Calculated properties

Task: estimate the r2SCAN result for Cr6AlP in Pm-3.
Answer: hull distance 164 meV/atom, cohesive energy per atom 3.55 eV per atom, N(E_F) 0.60 per eV per atom, bare Sommerfeld coefficient 11.20 mJ/(mol K²) and ρ_calc 6.51 g/cc

Q: What does r2SCAN give for RhTa3S6 in P6322?
A: The hull distance is 0.0 meV/atom, the cohesive energy per atom is 5.85 eV per atom, the N(E_F) is 0.33 per eV per atom, the bare Sommerfeld coefficient is 7.7 mJ/(mol K²), the ρ_calc is 8.03 g/cc and the formation energy E_f calculated with spin–orbit coupling (SOC) is -1.137 eV per atom.